{"formula": "Cr3Ga on diamond(110)", "xc": "r²SCAN", "interface energy E_int [J/m^2]": 3.97}
{"formula": "SnHfSiGeO₇", "sg": "No. 1", "case": "-3.6% [001] uniaxial strain, lateral dimensions fixed", "xc": "GGA-PBEsol", "minimum optical phonon frequency ω_min at the Γ point (imaginary modes negative) [cm^-1]": 70.40, "mean high-frequency relative permittivity": 4.369, "n_∞ (orientational average)": 2.090}
{"formula": "NbWMo₄", "sg": "No. 12", "xc": "r²SCAN", "width of the hyperbolic frequency range [eV]": 0.00, "mean interband ε″ (800–2500 nm)": 28}
{"formula": "Sc₄Ir₃Zn", "sg": "No. 139", "xc": "r²SCAN", "avg. Bader vol. (Sc) [Å^3]": 10.0, "avg. Bader vol. (Ir) [Å^3]": 25.8, "avg. Bader vol. (Zn) [Å^3]": 18.0}
{"formula": "CsRbHfWO3(BO3)2", "sg": "Pna21", "xc": "HSE", "computed min. direct gap [eV]": 3.95}
{"formula": "1T-HfTe2", "sg": "P-3m1", "xc": "r²SCAN+rVV10", "energy barrier for interlayer sliding [meV/Å^2]": 3.06, "interlayer sliding barrier (at the harder gap if there are two) [meV/Å^2]": 3.06}
{"formula": "HfPd₅Ge", "sg": "No. 123", "xc": "r²SCAN", "rigidity modulus [GPa]": 67.6, "elastic modulus (E) [GPa]": 180, "Poisson's ratio (μ)": 0.33, "mass per unit volume [g/cc]": 11.6, "bulk modulus [GPa]": 177, "universal anisotropy index A^U": 0.24}
{"formula": "C₅H₁₁CoNO₇S", "sg": "No. 4", "xc": "r²SCAN+rVV10", "avg. Bader vol. (N) [Å^3]": 10.1, "avg. Bader vol. (H) [Å^3]": 3.4, "avg. Bader vol. (Co) [Å^3]": 9.4, "avg. Bader vol. (C) [Å^3]": 6.4, "avg. Bader vol. (O) [Å^3]": 16.6, "avg. Bader vol. (S) [Å^3]": 25.2}
{"formula": "LuHOSe", "sg": "No. 11", "xc": "MACE-MPA-0+D3(BJ) (machine-learned potential)", "Hill shear modulus [GPa]": 28.09, "E_VRH [GPa]": 73.69, "ν (Hill average)": 0.311, "polycrystalline longitudinal elastic wave velocity v_l [km/s]": 3.740, "transverse acoustic velocity v_T in polycrystalline form [km/s]": 1.958, "θ_D^el [K]": 262.4}
{"formula": "CsRbLi₂HfSe₄", "sg": "No. 3", "xc": "PET-OMAD-S+D3(BJ) (machine-learned potential)", "minimum optical phonon frequency ω_min at the Γ point (imaginary modes negative) [cm^-1]": 39.19}
{"formula": "ordered Mg₀.₂₅Cd₀.₇₅O", "sg": "No. 215", "xc": "r²SCAN+SOC", "energy separation of the spin-split valence bands [meV]": 6, "k-linear spin-splitting coefficient of the valence band [eV Å]": 0.11, "conduction-electron spin splitting [meV]": 0.00}
{"formula": "CuC2N3", "sg": "Cmcm", "xc": "r²SCAN", "electronic dielectric permittivity ε_el (r2SCAN meta-GGA)": 4.40}
{"formula": "P3₁21 tellurium(101̄0) grown on Fd3̄m lanthanum hafnate (110)", "xc": "r²SCAN+rVV10", "W_sep [J/m^2]": 0.30, "minimum atom–atom distance between film and substrate [Å]": 2.80, "interface dipole Δ [eV]": 0.12}
{"formula": "CuScO", "sg": "No. 143", "xc": "r²SCAN", "formation energy per atom [eV/atom]": -2.13}
{"formula": "BaLaCuTe₃", "sg": "No. 62", "xc": "strained cells' stresses (r²SCAN)", "longitudinal elastic constant c_l (input to AMSET) [GPa]": 59}
{"formula": "BaCaAg₂Sn₂", "sg": "No. 44", "case": "(100) biaxial strain, ε = -1.5%", "xc": "GGA-PBEsol", "minimum optical phonon frequency ω_min at the Γ point (imaginary modes negative) [cm^-1]": 53.13}
{"formula": "Li₄FeAsO₆", "sg": "No. 5", "xc": "r²SCAN+U", "occupation n_3d per Fe atom": 5.7, "band center ε_3d − E_VBM of occupied Fe states [eV]": -5.64, "occupation n_4s per As atom": 0.7, "band center ε_4s − E_VBM of occupied As states [eV]": -9.31, "occupation n_4p per As atom": 1.2, "band center ε_4p − E_VBM of occupied As states [eV]": -5.54}
{"formula": "CaY₅Te₆", "sg": "No. 12", "xc": "r²SCAN+rVV10", "elastic tensor component C46 [GPa]": 27.9}
{"formula": "KGaPbS₄", "sg": "No. 82", "xc": "SCAN", "formation energy per atom [eV/atom]": -0.71}
{"formula": "Sc₂AsSe", "sg": "No. 166", "case": "using the Sc₂AsS cell parameters", "xc": "GGA-PBEsol", "basal-plane ρλ [10⁻¹⁶ Ω m²]": 13.02, "ρλ along the c-axis [10⁻¹⁶ Ω m²]": 13.83}
{"formula": "Ag2CdSnS2Se2", "sg": "C2", "case": "neutral S-on-Sn antisite, 32-atom cell, from the pure elements", "xc": "MACE-MPA-0 (machine-learned potential)", "E_form [eV]": 2.87}
{"formula": "Sr₂Au₇Ga", "sg": "No. 115", "xc": "r²SCAN", "d_NN(Au–Au) [Å]": 2.68, "nearest-neighbour bond length d(Au–Ga) [Å]": 2.74, "nearest-neighbour bond length d(Sr–Au) [Å]": 3.24}
{"formula": "AgPS₂", "sg": "No. 148", "case": "temperature: 300 K", "xc": "r²SCAN", "lattice component of thermal conductivity (κ_l) [W/mK]": 0.85, "monoisotopic lattice thermal conductivity [W/mK]": 0.85, "phonon thermal conductivity κ_ph in grains of size 100 nm [W/mK]": 0.59, "lattice thermal diffusivity [mm²/s]": 0.49, "C_V/V [MJ/(m³ K)]": 1.74, "specific-heat-weighted anharmonic phonon linewidth in percent of frequency": 5.9}
{"formula": "ordered SrSe₀.₅S₀.₅", "sg": "No. 129", "xc": "r²SCAN+SOC", "energy separation of the spin-split valence bands [meV]": 0.00, "k-linear spin-splitting coefficient of the valence band [eV Å]": 0.00, "conduction-electron spin splitting [meV]": 0.00, "spin-splitting coefficient α for conduction electrons [eV Å]": 0.00}